Q: What does r2SCAN meta-GGA give for MgMnPt4Ga2 (space group C2/m)?
A: The DOS(EF) is 0.29 per eV per atom.

Task: estimate the r2SCAN meta-GGA result for La4ScAg (space group P4/mmm).
Answer: DOS(EF) 0.93 per eV per atom

Task: estimate the r2SCAN+U result for Sr2FeTcO6 (space group I4/m).
Answer: DOS(EF) 0.30 per eV per atom

Task: estimate the r2SCAN meta-GGA result for SrAu2Ga5 (space group Immm).
Answer: DOS(EF) 0.31 per eV per atom